crystal	symmetry	case	method	remark	result
monoclinic O2Zr	No. 14	F–F defect pair (F_{O}–F_{i})	HSE06	F_O–F_i(+2) can rearrange into a lower defect; F_O–F_i can rearrange into a lower defect; F_i(+1) can rearrange into a lower defect; F_i can rearrange into a lower defect	E_bind for F_{O}^1+ + F_{i}^1+ -> (F_{O}-F_{i})^2+ (positive means attraction) -0.04 eV
MgO	No. 225	B–vacancy defect pair (B_{Mg}–Vac_{Mg})	HSE06	-	E_bind for Fermi energy at the valence band edge (positive means attraction) 0.70 eV; E_bind for Fermi energy at mid-gap (positive means attraction) 1.87 eV; E_bind for neutral pair from neutral constituents (positive means attraction) 6.39 eV
α-quartz GeO2	P3121	Al on Ge's site next to a vacancy of O	PBE0	-	E_bind for Al_{Ge}^1- + Vac_{O}^2+ -> (Al_{Ge}-Vac_{O})^1+ (positive means attraction) 1.65 eV; E_bind for Al_{Ge}^1- + Vac_{O}^0 -> (Al_{Ge}-Vac_{O})^1- (positive means attraction) -0.37 eV
InGaZnO4	P2/m	Zn on Ga's site next to a vacancy of In, an ordered alloy	HSE06	Zn_Ga–v_In can rearrange into a lower defect	E_bind for Zn_{Ga}^1- + Vac_{In}^2- -> (Zn_{Ga}-Vac_{In})^3- (positive means attraction) -0.47 eV